Computed values

N12 run on cubic GaHfRhRu in F-43m, no. 216 finished: unit-cell volume = 239.1 Å³, number of atoms in the cell = 16
DFT-PBEsol run on orthorhombic CdIn2Se4 (cadmium indium selenide) in Aem2, no. 39 finished: unit-cell volume = 789.9 Å³, number of atoms in the cell = 28
DFT (r2SCAN) run on C15 ZrMo2 in Fd-3m finished: volume of the conventional unit cell = 439.0 Å³, number of formula units Z = 8
DFT (r2SCAN) run on M-LiO8Ta3 finished: volume of the conventional unit cell = 550.0 Å³, number of formula units Z = 4
GFN1-xTB (tight binding) run on trigonal CGe5Si10 in P3m1, no. 156 finished: cell volume (Z = 1) = 343.0 Å³
DFT (r2SCAN) run on orthorhombic Ge2RuSc in Pbam, no. 55 finished: unit-cell volume = 783.4 Å³, number of atoms in the cell = 48
hybrid DFT (HSE06) run on orthorhombic B3InPSb3 in Pmm2, no. 25 finished: unit cell volume (Z = 1) = 163.8 Å³
DFT (r2SCAN) run on La2ScTe in Cmme finished: unit-cell volume (Z = 8) = 1087 Å³
SevenNet-0 (machine-learned potential) run on orthorhombic Bi2O6PbTi in Pmm2, no. 25 finished: unit cell volume (Z = 1) = 175.3 Å³
PET-OMat-S (machine-learned potential) run on rhombohedral Al2As3In2Sb in R3m, no. 160 finished: unit cell volume (hexagonal axes) = 671.9 Å³, number of formula units Z = 3
SevenNet-l3i5 (machine-learned potential) run on PbLaSn2O6 in R32 finished: cell volume (hexagonal axes) = 438.7 Å³, number of atoms in the cell = 30, volume per atom = 14.62 Å³
DFT (r2SCAN) run on Ag2ZnGeH8 in P3m1 finished: conventional cell volume (Z = 1) = 171.7 Å³